Simulation summary

Q: What does r2SCAN give for RuIr5 (space group P4/mmm)?
A: The mean Ru Bader volume is 12.7 Å³ and the mean Ir Bader volume is 14.3 Å³.

Task: estimate the r2SCAN+rVV10, against HSE06's band edges result for Au on the Hg site in ordered Hg0.25Zn0.75Se (space group Pmn2_1).
Answer: acceptor level above the VBM 0.70 eV, min(ET − EV, EC − ET) for the deepest defect level 0.70 eV, defect-related photoluminescence (PL) peak energy 0.81 eV and classical capture barrier 0.94 eV

Task: estimate the r2SCAN result for La4Al3I6 (space group P-31m) (wavelength: 555, thickness: 200).
Answer: smallest principal plasma frequency ħω_p 0.02 eV, ratio of the two largest principal plasma energies (smaller/larger) 1, reflectance R at λ = 555 nm 20 %, −Re(ε)/Im(ε) at a wavelength of 555 nm 0.00, lightness index L* 53 and a* (+ red, − green) 9

Q: What does r2SCAN give for Ga3AlN4 (space group P-43m) (+1.6% biaxial strain in the (001) plane)?
A: The strain-induced change in total energy is 4.650 meV per atom and the average in-plane stress (tensile positive) is 4.136 GPa.